Simulation summary

Task: estimate the a dielectric-dependent hybrid + SOC result for the β-Al$_{1.5}$In$_{0.25}$Ga$_{0.25}$O$_{3}$/β-Ga$_{1.25}$Al$_{0.75}$O$_{3}$ heterojunction grown on β-Al$_{1.5}$In$_{0.25}$Ga$_{0.25}$O$_{3}$(010).
Answer: conduction band offset of the second layer with respect to the first layer -0.161 eV, theoretical E$_{g}$(first layer) 6.358 eV and theoretical E$_{g}$(second layer) 5.982 eV

Q: What does HSE06 + SOC give for the In$_{0.5}$Ga$_{0.5}$As$_{0.875}$Sb$_{0.125}$/In$_{0.375}$Ga$_{0.625}$As$_{0.8125}$Sb$_{0.1875}$ heterojunction grown on InP(001)?
A: The conduction band offset of the second layer with respect to the first layer is 0.070 eV, the valence band offset of the first layer with respect to the second layer is -0.024 eV, the theoretical E$_{g}$(first layer) is 0.458 eV and the theoretical E$_{g}$(second layer) is 0.505 eV.

Q: What does HSE06 + SOC give for GaAs/In0.0625Al0.9375As on GaAs(001)?
A: The conduction band offset of the second layer with respect to the first layer is 0.116 eV, the valence band offset of the first layer with respect to the second layer is 0.503 eV, the theoretical E$_{g}$(first layer) is 1.304 eV and the theoretical E$_{g}$(second layer) is 1.923 eV.

Task: estimate the HSE06 + SOC result for the AlSb$_{0.1875}$As$_{0.8125}$/Zn$_{0.5}$Cd$_{0.5}$S$_{0.9375}$Se$_{0.0625}$ heterojunction grown on Ge(110) (remark: this method failed a lab check: barrier for electrons).
Answer: conduction band offset of the second layer with respect to the first layer -0.406 eV